r²SCAN predicts that La2 Mn1 P3 Pt7 [I$\bar{4}$m2, no. 119] has a maximum sphere-projected spin moment of 4.33 μ_B.
r²SCAN predicts that F7 Ir1 Y1 [P2$_{1}$/c, no. 14] has a maximum sphere-projected spin moment of 0.50 μ_B and a stabilization energy of the best altermagnetic state over the best competing magnetic state of -2.1 meV per magnetic atom.
Experimentally, Al1 Cr2 (I4/mmm) has an ordered moment of 0.95 μB (for Cr). r²SCAN predicts that Al1 Cr2 [I4/mmm, no. 139] has a maximum sphere-projected spin moment of 2.38 μ_B.
r2SCAN+U+rVV10 predicts that Au1 Cl6 Mn1 Tl1 [C2, no. 5] has a maximum sphere-projected spin moment of 4.38 μ_B.